Simulation summary

## AuGeSb (F4̄3m)
rev-vdW-DF2 results
N(E) within ~0.2 eV of E_F: 0.287 states/eV per atom
mean Fermi velocity ⟨v_F⟩: 7.734 10⁵ m/s

## La₄RhAg₂In intermetallic (R3̄m), +3% biaxial strain in the (0001) plane, other dimensions held
DFT (PBEsol) results
N(E) within ~0.2 eV of E_F: 0.827 states/eV per atom
strain energy per atom: 18.74 meV/atom
direction-averaged in-plane stress σ_ip (positive for tension): 3.618 GPa

## Ti5WZn2 (I4/mmm), (100) surface, 11.3 Å film
DFT (PBEsol) results
N(E) within ~0.2 eV of E_F: 1.435 states/eV per atom

## chromium platinum gold phosphide CrPt₄AuP (P4/mmm), on the lattice of CrPt4CoP
AM05 results
N(E) within ~0.2 eV of E_F: 0.691 states/eV per atom
spin polarization around the Fermi energy: 66.33 %
largest atomic spin magnetic moment: 3.133 Bohr magnetons

## ScAl₂ intermetallic (P6₃/mmc), (101̄0)-oriented surface, 9.2 Å film
r2SCAN+rVV10 results
N(E) within ~0.2 eV of E_F: 0.715 states/eV per atom

## WSi2C3 (P3m1)
HSEsol results
N(E) within ~0.2 eV of E_F: 0.200 states/eV per atom

## Ru₃RhAl₄ intermetallic (P4/mmm), (110)-oriented surface, 10.5 Å film
rev-vdW-DF2 results
N(E) within ~0.2 eV of E_F: 0.786 states/eV per atom

## hafnium niobium nitride Hf₄NbN₄ (I4/m)
hybrid DFT (HSE06) results
N(E) within ~0.2 eV of E_F: 0.243 states/eV per atom